formula	space group	case	method	remark	maximum zone-center phonon frequency (no LO-TO splitting) [1/cm]
ZrTaSi	Fmmm, No. 69	-	PBEsol	without LO-TO splitting	396
Tl2TiBr6	C2/m	on the lattice of Tl2ZrBr6	PET-MAD-S 1.6 (machine-learned potential)	without LO-TO splitting	243